In$_{3}$Al$_{2}$N$_{5}$ (space group I$\bar{4}$m2) / MACE-MPA-0 (machine-learned potential) / unit-cell volume 272.5 Å³ / number of formula units Z 2 / volume per atom 13.63 Å³
Sc$_{2}$WTe$_{5}$ (space group P1) / r2SCAN+rVV10 / volume of the conventional unit cell 1818 Å³ / number of formula units Z 8
YGe$_{15}$Si$_{2}$ (space group P$\bar{3}$m1) / PBEsol / unit cell volume (36 atoms) 802.1 Å³
Ta$_{2}$Co$_{3}$Ag$_{2}$ (space group R3m) / MACE-MPA-0 (machine-learned potential) / unit cell volume (hexagonal axes) 318.6 Å³ / number of formula units Z 3 / volume per atom 15.17 Å³
Pt$_{2}$SeS (space group P$\bar{4}$m2) / HSE06 / unit cell volume 80.36 Å³ / number of atoms in the cell 4 / volume per atom 20.09 Å³
3R-TaSe$_{2}$ / HSE06+D3(BJ) / unit-cell volume (hexagonal axes, Z = 3) 183.9 Å³
Cs$_{2}$AgSnCl$_{5}$ (space group Ima2) / r2SCAN / conventional cell volume 1267 Å³ / number of atoms in the cell 36
YAu$_{4}$Sb (space group F$\bar{4}$3m) / r2SCAN / cell volume V (Z = 4) 498.7 Å³
HfMoVN$_{3}$ (space group Imm2) / PET-OMat-S (machine-learned potential) / unit cell volume 125.0 Å³ / number of formula units Z 2 / volume per atom 10.42 Å³
Ga$_{2}$AlB$_{2}$Sb$_{5}$ (space group R3m) / PBEsol / cell volume V (hexagonal axes, Z = 6) 1456 Å³
ZrVNi$_{2}$Ge$_{4}$ (space group P4mm) / PBEsol / unit cell volume (Z = 1) 116.8 Å³
Sc$_{2}$NbVO$_{7}$ (space group Cm) / HISS / unit-cell volume 295.5 Å³ / number of formula units Z 2
CaBeSn2As4 (space group I-4) / r2SCAN+rVV10 / cell volume V (16 atoms) 424.3 Å³
Ca$_{6}$PtGa$_{2}$ (space group P$\bar{6}$2m) / r2SCAN / volume of the unit cell (Z = 1) 256.9 Å³
TaTiW$_{2}$ (space group P2/m) / PBEsol / unit cell volume (4 atoms) 64.38 Å³
NbCrP (space group P$\bar{6}$2m) / r2SCAN / conventional cell volume 119.4 Å³ / number of atoms in the cell 9
Nb2MoAl (space group Fm-3m) / HSE06 / unit cell volume (Z = 4) 265.8 Å³ / volume per atom 16.62 Å³
Hf$_{3}$CO$_{4}$ (space group R$\bar{3}$m) / r2SCAN / unit-cell volume (hexagonal axes, 24 atoms) 272.4 Å³
VFe$_{2}$Pd$_{6}$ (space group C2/m) / r2SCAN / cell volume (Z = 2) 257.6 Å³ / volume per atom 14.31 Å³
InTe2 (space group P-3m1) / r2SCAN+rVV10 / unit cell volume 90.18 Å³ / number of formula units Z 1
Mg$_{5}$Zn$_{4}$ (space group C2/m) / r2SCAN / unit cell volume (18 atoms) 344.0 Å³
AgCd$_{2}$InS$_{4}$ (space group I$\bar{4}$2m) / r2SCAN+rVV10 / volume of the conventional unit cell (16 atoms) 394.2 Å³
Sr4Ag3Bi8 (space group P-4m2) / r2SCAN+rVV10 / volume of the unit cell (15 atoms) 455.4 Å³
B$_{2}$NP (space group P$\bar{6}$m2) / PBE+rVV10L / cell volume 51.12 Å³ / number of atoms in the cell 4
SrGeF$_{6}$ (space group R$\bar{3}$m) / PET-MAD-S 1.6 (machine-learned potential) / unit cell volume (hexagonal axes) 297.9 Å³ / number of formula units Z 3 / volume per atom 12.41 Å³
Mg3Zr2TiPd6 (space group Immm) / HSE06 / unit cell volume (24 atoms) 401.8 Å³
NiPd$_{3}$Si$_{4}$ (space group Pm) / r2SCAN / cell volume (8 atoms) 112.6 Å³ / volume per atom 14.08 Å³
AlB2-type HfB$_{2}$ (space group P6/mmm) / r2SCAN / unit cell volume 29.57 Å³ / number of formula units Z 1
HfGe$_{3}$O$_{8}$ (space group C2/m) / PBEsol / cell volume V 243.5 Å³ / number of atoms in the cell 24 / volume per atom 10.15 Å³
CeMg2Si2-type BaPd$_{2}$As$_{2}$ / PBE / unit-cell volume 112.4 Å³ / number of atoms in the cell 5
SrPtCuZn (space group R3m) / BEEF-vdW / unit cell volume (hexagonal axes, Z = 3) 268.8 Å³ / volume per atom 22.40 Å³
PbSc$_{2}$ZrO$_{6}$ (space group P2$_{1}$/c) / PBEsol / unit cell volume (20 atoms) 272.4 Å³